Computed values

Crystal  Space group  Method  Remark  Result
Ta2Ga3  C2/m  r2SCAN  -  C44 110 GPa; C55 73.6 GPa; C66 93.4 GPa; C15 14.6 GPa; C25 -14.6 GPa; C35 -3.4 GPa
tungsten mononitride  Cm  r2SCAN  -  C46 40.7 GPa
BaCa6Mg2 intermetallic  C2/m  r2SCAN  -  C11 27.1 GPa; C12 14.3 GPa; C13 13.3 GPa; C22 27.9 GPa; C23 14.7 GPa; C33 27.5 GPa
Sc2TiTe4  C2/m  r2SCAN+rVV10  -  C11 99.5 GPa; C12 33.3 GPa; C13 15.7 GPa; C22 88.9 GPa; C23 26.3 GPa; C33 101 GPa
bismuth disulfide  P21  r2SCAN+rVV10 and r2SCAN  -  C11 84.5 GPa; C12 9.3 GPa; C13 37.9 GPa; C22 71.8 GPa; C23 15.0 GPa; C33 77.0 GPa
dibarium trisilicate  P21  r2SCAN  -  C44 36.6 GPa; C55 36.9 GPa; C66 37.2 GPa; C15 5.2 GPa; C25 3.3 GPa; C35 -5.6 GPa
C24H26Cl2CoN4O16  P-1  r2SCAN+rVV10  -  C11 25.7 GPa; C12 18.1 GPa; C13 8.7 GPa; C22 28.8 GPa; C23 13.9 GPa; C33 22.2 GPa
wollastonite (calcium metasilicate)  P-1  r2SCAN  -  C44 67.0 GPa; C55 29.9 GPa; C66 45.1 GPa; C14 -0.1 GPa; C15 4.9 GPa; C16 -0.5 GPa
C14H11N3S2  P-1  r2SCAN+rVV10  -  C24 2.5 GPa; C25 0.6 GPa; C26 7.5 GPa; C34 6.2 GPa; C35 -4.3 GPa; C36 0.1 GPa
Na17Ba14CaN6  P-1  r2SCAN  -  C44 4.5 GPa; C55 3.1 GPa; C66 3.8 GPa; C14 -0.1 GPa; C15 0.9 GPa; C16 1.7 GPa
CaMoO3 (calcium molybdenum oxide)  P21/c  r2SCAN+U  -  C11 358 GPa; C12 91.7 GPa; C13 98.5 GPa; C22 257 GPa; C23 161 GPa; C33 300 GPa
MgGaAlTe3Se  P1  r2SCAN+rVV10  -  C45 -0.4 GPa; C46 -0.1 GPa; C56 0.9 GPa
Na3LiTeO5  P-1  r2SCAN  -  C45 -1.7 GPa; C46 -0.1 GPa; C56 5.5 GPa
MgPdZn6  C2/m  r2SCAN  elastically unstable  C11 172 GPa; C12 62.6 GPa; C13 49.6 GPa; C22 198 GPa; C23 41.6 GPa; C33 108 GPa
CrPS3  Pnma  r2SCAN+rVV10  -  C11 33.2 GPa; C12 26.0 GPa; C13 14.7 GPa; C22 133 GPa; C23 19.7 GPa; C33 28.7 GPa
Nb3B3C  Cmcm  r2SCAN  -  C11 509 GPa; C12 169 GPa; C13 170 GPa; C22 553 GPa; C23 135 GPa; C33 577 GPa
NiMn5O12 (nickel manganese oxide)  C2/m  r2SCAN+U+rVV10  -  C44 12.8 GPa; C55 12.9 GPa; C66 154 GPa; C15 5.3 GPa; C25 -5.2 GPa; C35 0.0 GPa
NbPtZn intermetallic  P63/mmc  r2SCAN  -  C11 344 GPa; C12 152 GPa; C13 120 GPa; C33 362 GPa; C44 52.6 GPa
CaMgNiH4  P213  r2SCAN  -  C11 92.9 GPa; C12 30.0 GPa; C44 33.4 GPa
iron antimonate  Cmmm  r2SCAN+U  -  C44 100 GPa; C55 117 GPa; C66 45.0 GPa
Na3Ca3AlSb4  P63mc  r2SCAN+rVV10  -  C11 62.0 GPa; C12 23.4 GPa; C13 18.9 GPa; C33 56.2 GPa; C44 15.8 GPa
HfNbAs (hafnium niobium arsenide)  Pnma  r2SCAN  -  C44 110 GPa; C55 76.7 GPa; C66 128 GPa
Pt2IrTe6 (platinum iridium telluride)  P-31m  r2SCAN+rVV10  -  C11 170 GPa; C12 55.7 GPa; C13 31.1 GPa; C33 59.4 GPa; C44 33.1 GPa; C15 15.8 GPa
C8H4O8Pb2  P-1  r2SCAN+rVV10  -  C11 66.6 GPa; C12 34.3 GPa; C13 26.4 GPa; C22 85.2 GPa; C23 31.9 GPa; C33 58.7 GPa
alpha-cristobalite beryllium fluoride  -  r2SCAN  -  C11 36.6 GPa; C12 6.4 GPa; C13 -5.6 GPa; C33 24.7 GPa; C44 38.8 GPa; C66 16.2 GPa
KYHP3O10  P-1  r2SCAN  -  C44 24.5 GPa; C55 27.2 GPa; C66 35.2 GPa; C14 6.8 GPa; C15 -4.6 GPa; C16 -6.1 GPa
Co2Ir  Cmcm  r2SCAN  -  C11 367 GPa; C12 212 GPa; C13 130 GPa; C22 378 GPa; C23 162 GPa; C33 434 GPa
CaYPdZn intermetallic  Amm2  r2SCAN  -  C11 88.7 GPa; C12 53.6 GPa; C13 52.8 GPa; C22 70.9 GPa; C23 40.9 GPa; C33 72.0 GPa
Ca3Cu2Zn2P4  P-3m1  r2SCAN  -  C11 183 GPa; C12 44.8 GPa; C13 35.4 GPa; C33 120 GPa; C44 42.9 GPa; C14 -2.6 GPa
Bi2AlSe2BrCl4  P-1  r2SCAN+rVV10  -  C45 0.4 GPa; C46 -2.0 GPa; C56 -1.6 GPa
Sc4CuZn2Ga intermetallic  R-3m  r2SCAN  -  C11 167 GPa; C12 55.1 GPa; C13 39.1 GPa; C33 177 GPa; C44 43.7 GPa; C14 -21.2 GPa
Ca3GeSi2O9  P-1  r2SCAN  -  C11 178 GPa; C12 51.7 GPa; C13 52.5 GPa; C22 186 GPa; C23 68.8 GPa; C33 161 GPa